{"formula": "Rb4GeSiSe6", "sg": "Cm", "xc": "HSE06", "calculated smallest direct band-gap energy Eg,dir [eV]": 2.70, "calculated SOC-corrected band gap [eV]": 2.58}
{"formula": "glassy SrTiO3", "case": "carbon interstitial (C_i), averaged over sites", "xc": "HSE06", "remark": "this method missed its lab check; a learned potential made the glass; only 2 of 6 sites gave a value", "+2 → +1 charge transition level above the valence band top, atoms fixed in the relaxed structure of charge state +2 [eV]": 4.52, "E_CBM − ε_vert(+2→+1) [eV]": 0.20, "-3 → -2 charge transition level above the valence band top, atoms fixed in the relaxed structure of charge state -3 [eV]": 1.88, "E_CBM − ε_vert(-3→-2) [eV]": 3.02, "-3 → -4 charge transition level above the valence band top, atoms fixed in the relaxed structure of charge state -3 [eV]": 4.44, "E_CBM − ε_vert(-3→-4) [eV]": 0.46}
{"formula": "Zr10In3Bi3 intermetallic", "sg": "P-62m", "xc": "r²SCAN", "imaginary part of the interband dielectric function at 0.5 eV": 44, "imaginary part of the interband dielectric function at 0.75 eV": 32, "imaginary part of the interband dielectric function at 1 eV": 25, "imaginary part of the interband dielectric function at 1.25 eV": 27, "imaginary part of the interband dielectric function at 1.5 eV": 23, "imaginary part of the interband dielectric function at 2 eV": 21}
{"formula": "SrLaPS", "sg": "R3m", "xc": "r²SCAN+rVV10", "energy above the ground-state hull [meV per atom]": 67, "cohesive energy Ec [eV per atom]": 5.29, "volumetric mass density [g cm⁻³]": 4.33}